Simulation summary

formula	symmetry	theory	electronic DOS at the Fermi energy [per eV per atom]
La8RhAg2	C2/m	r²SCAN	1.10
Y2PtAu	No. 26	r²SCAN	0.56
CaCuIn3	Pnma	r²SCAN	0.31
TaAgAu4	No. 123	r²SCAN	0.44
VCr2Pt9	No. 123	r²SCAN	1.18
CaYIr	No. 216	r²SCAN	0.093
Pd2PtAg2	No. 166	r²SCAN	0.74
Ca3MgZn4	No. 123	r²SCAN	0.52